First-principles data

| Compound | Space group | System | Functional | Remark | Magnetic moment [μB/atom] |
|---|---|---|---|---|---|
| CrMn4Co3 | P4/mmm | - | r2SCAN meta-GGA | - | 1.64 |
| monoclinic wolframite-type CuWO4 | - | under biaxial strain of +1% in the (010) plane | DFT-LDA | not the ground state | 0.14 |
| IrCu3 | R-3m | - | r2SCAN meta-GGA | - | 0.00 |
| Ba5Dy8Zn4O21 | I4/m | - | PBE0 | 4f moments left out | 0.00 |
| HfVAu4 | P4/mmm | - | HSE06 hybrid DFT | - | 0.35 |
| Co4Ge | I4/m | - | r2SCAN meta-GGA | - | 1.39 |
| Cr3AgSe8 | C2/m | - | TASK | - | 0.31 |
| Sr3Ru2O7 | I4/mmm | - | r2SCAN meta-GGA | the magnetic order is undecided | 0.34 |
| VNi9Ge2 | P4/mmm | - | r2SCAN meta-GGA | - | 0.00 |
| SrZrN2 | R-3m | - | HSE06 hybrid DFT | - | 0.00 |
| TaMoCo | I4mm | - | HSE06 hybrid DFT | - | 0.82 |
| Fe5SiAs | P4/mmm | -3% biaxial strain in the (001) plane, other dimensions held | DFT-LDA | - | 0.95 |
| PbZr4Se8 | R-3m | - | r2SCAN+rVV10 | - | 0.00 |
| ScNbRu2 | Fm-3m | - | r2SCAN+rVV10 | - | 0.00 |
| chalcopyrite AgInS2 | - | - | r2SCAN+rVV10 | - | 0.00 |
| Cu2Be2O5 | C2 | - | r2SCAN meta-GGA | - | 0.00 |
| V4Ni2N | Fd-3m | - | r2SCAN meta-GGA | - | 0.00 |
| Ta2V3Si4 | P2_1/c | - | r2SCAN meta-GGA | - | 0.00 |
| LaNiNb2O7Cl | P4/mmm | - | AM05 | - | 0.06 |
| NaMgNpBr6 | P-31c | - | r2SCAN+rVV10 | - | 0.44 |
| KPbPu2Br8 | P2/m | - | r2SCAN+rVV10 | - | 0.92 |
| W2CrMn3 | R-3m | - | r2SCAN meta-GGA | - | 0.83 |
| Pd2HfIn | Fm-3m | - | r2SCAN+rVV10 | - | 0.00 |
| RbSr10SnSb9 | Iba2 | - | r2SCAN+rVV10 | - | 0.00 |